Computed values

- rhombohedral SnGeSb2S5 (R3m, #160): optB88-vdW unit cell volume (hexagonal axes) 677.4 Å³, number of atoms in the cell 27, volume per atom 25.09 Å³